DFT results

Task: estimate the r²SCAN+U result for KCrPO₄ in Pmn2₁, no. 31 (remark: the magnetic order is undecided).
Answer: net moment 4.00 μB/formula unit

Task: estimate the r2SCAN result for BaO in F4̄3m, no. 216.
Answer: net moment 0.00 μB/formula unit

Task: estimate the r²SCAN+rVV10 result for MnRu₂Bi in Fm3̄m, no. 225 (remark: another spin order may be lower).
Answer: net moment 4.14 μB/formula unit

Task: estimate the r2SCAN result for Ca₂Co₂Rh₃B₄ in Fmmm, no. 69.
Answer: net moment 0.00 μB/formula unit